{"formula": "SnSrBa2Te4", "sg": "Amm2, No. 38", "xc": "r2SCAN", "unit cell volume (32 atoms) [Å³]": 1295}
{"formula": "Fe2MnAs", "sg": "Cmcm, No. 63", "xc": "r2SCAN", "unit cell volume [Å³]": 225.3, "number of atoms in the cell": 16, "volume per atom [Å³]": 14.08}
{"formula": "LaNiSiN", "sg": "P4/nmm", "xc": "LDA", "unit cell volume [Å³]": 116.8, "number of formula units Z": 2}
{"formula": "GaIn3BNP4", "sg": "Cm, No. 8", "xc": "PBEsol", "unit cell volume [Å³]": 377.7, "number of formula units Z": 2, "volume per atom [Å³]": 18.89}